Computed values

monoclinic InTaO4
functional: PBEsol
minimum optical phonon frequency ω_min at the Γ point (imaginary modes negative): 106.2 cm-1
direction-averaged CLTE at 300 K: 3.890 ×10⁻⁶ K⁻¹
Gruneisen gamma at 300 K: 0.807
constant-pressure heat capacity (Cp) at 300 K: 114.66 J/(mol K)
standard entropy at 298.15 K: 117.90 J/(mol K)

WPt14Cu in P4/mmm
functional: r2SCAN
E above hull: 25 meV atom⁻¹
cohesion energy: 5.84 eV/atom
electronic density of states at the Fermi level N(E_F): 1.09 per eV per atom
unenhanced Sommerfeld coefficient γ: 41.3 mJ/(mol K²)
ρ: 20.5 g/cc
energy of formation including the spin-orbit interaction: -0.120 eV/atom

Sc4HfTaCo6 in I4/mmm
functional: PBEsol+DMFT
electronic specific heat coefficient: 48.84 mJ/(mol K²)

glassy germanium-selenium-sulfur (8 at.% Ge, 36 at.% Se and 56 at.% S)
functional: r2SCAN+rVV10
remark: a learned potential made the glass
vibrational entropy at 300 K: 4.40 k_B per atom
phonon zero-point energy: 36.1 meV atom⁻¹

CaSr3S4 in P4/mmm
functional: r2SCAN
standard entropy at 298.15 K: 260.64 J/(mol K)

LiAcCrH6 in P-6m2
functional: r2SCAN
E above hull: 17 meV atom⁻¹
cohesion energy: 2.92 eV/atom
electronic density of states at the Fermi level N(E_F): 0.11 per eV per atom
unenhanced Sommerfeld coefficient γ: 2.34 mJ/(mol K²)
ρ: 5.32 g/cc
energy of formation including the spin-orbit interaction: -0.405 eV/atom

Sc4MgSi2 in Ibam
functional: PET-OMat, harmonic, on a structure that the potential relaxed and DFT didn't
ω_upper/ω_lower of the lowest phonon gap (MLIP, 1 if none): 1.02
vibrational zero-point energy calculated with a machine learning force field: 38.1 meV atom⁻¹
harmonic lattice entropy at 298 K from ML force field phonons: 197.4 J/(mol K)

Sr6MgAl2 in Immm
functional: r2SCAN
E above hull: 45 meV atom⁻¹
cohesion energy: 2.28 eV/atom
electronic density of states at the Fermi level N(E_F): 0.59 per eV per atom
unenhanced Sommerfeld coefficient γ: 12.60 mJ/(mol K²)
ρ: 2.69 g/cc

MgO in P63/mmc
functional: r2SCAN, harmonic
high-to-low edge ratio of the lowest-lying vibrational band gap at the r2SCAN level (1 if no gap opens): 1
E_ZPE (r2SCAN): 74.4 meV atom⁻¹
lattice vibrational entropy (r2SCAN, T = 298 K): 27.0 J/(mol K)
volumetric lattice heat capacity C_V/V at 298 K from r2SCAN harmonic phonons: 3.26 MJ/(m³·K)
lab value: MgO (Fm-3m): standard entropy 26.92 J/(mol K) (298 K, microcrystal)

glassy Ge9.8Ga8.1Sn8.1W6.5O67.5
functional: r2SCAN+rVV10
remark: a learned potential made the glass
vibrational entropy at 300 K: 2.38 k_B per atom
phonon zero-point energy: 74.3 meV atom⁻¹

La4Pt2Au in I41/amd
functional: r2SCAN
E above hull: 80 meV atom⁻¹
cohesion energy: 5.30 eV/atom
electronic density of states at the Fermi level N(E_F): 1.09 per eV per atom
unenhanced Sommerfeld coefficient γ: 17.99 mJ/(mol K²)
ρ: 8.81 g/cc
energy of formation including the spin-orbit interaction: -0.926 eV/atom

Cs2AgNbSe4 in Fddd
functional: r2SCAN+rVV10
constant-volume heat capacity at 50 K: 107.2 J/(mol K)
constant-volume heat capacity at 100 K: 153.6 J/(mol K)
constant-volume heat capacity at 200 K: 183.2 J/(mol K)
constant-volume heat capacity at 298 K: 191.2 J/(mol K)
constant-volume heat capacity at 600 K: 197.6 J/(mol K)
constant-volume heat capacity at 1000 K: 198.4 J/(mol K)

SrY4S6 in Cmcm
functional: r2SCAN
E above hull: 21 meV atom⁻¹
cohesion energy: 5.65 eV/atom
electronic density of states at the Fermi level N(E_F): 0.29 per eV per atom
unenhanced Sommerfeld coefficient γ: 7.6 mJ/(mol K²)
ρ: 4.10 g/cc

LaPtZn in P-6m2
functional: r2SCAN
E above hull: 33 meV atom⁻¹
cohesion energy: 4.63 eV/atom
electronic density of states at the Fermi level N(E_F): 0.61 per eV per atom
unenhanced Sommerfeld coefficient γ: 4.35 mJ/(mol K²)
ρ: 9.85 g/cc
energy of formation including the spin-orbit interaction: -0.920 eV/atom

Ta2NbAu in P4/mmm
functional: PBEsol+DMFT
electronic specific heat coefficient: 7.948 mJ/(mol K²)

SrCo3(P2O7)2 in P21/c
functional: r2SCAN+U
constant-volume heat capacity at 50 K: 51 J/(mol K)
constant-volume heat capacity at 100 K: 152 J/(mol K)
constant-volume heat capacity at 200 K: 284 J/(mol K)
constant-volume heat capacity at 298 K: 363 J/(mol K)
constant-volume heat capacity at 600 K: 475 J/(mol K)
constant-volume heat capacity at 1000 K: 519 J/(mol K)